DFT results

Compound  Symmetry  Functional  Result
Ga12 Pt7 Sr2  P-6  r2SCAN  Sr 4d projected DOS at the Fermi level (states/eV per Sr atom) 0.22; Pt 5d projected DOS at the Fermi level (states/eV per Pt atom) 0.18; Ga 4s projected DOS at the Fermi level (states/eV per Ga atom) 0.037; Ga 4p projected DOS at the Fermi level (states/eV per Ga atom) 0.27
BaAg4In2  I4/mcm  r2SCAN  Ba 5d projected DOS at the Fermi level (states/eV per Ba atom) 0.78; Ag 4d projected DOS at the Fermi level (states/eV per Ag atom) 0.068; In 5s projected DOS at the Fermi level (states/eV per In atom) 0.057; In 5p projected DOS at the Fermi level (states/eV per In atom) 0.81